Calculated properties

| Formula | Space group | Method | Calculated offset of the absorption onset above the band gap [eV] | Direct-transition absorption onset at α = 10 × 10⁴ cm⁻¹ [eV] | Direct-transition absorption coefficient α(589 nm) [per μm] | Theoretical maximum power conversion efficiency of a 0.5 μm thick solar cell from direct absorption [%] |
|---|---|---|---|---|---|---|
| WMnZn2N4 | I-42m | r²SCAN shifted to the HSE06 gap | 0.52 | 3.11 | 0.00 | 5.0 |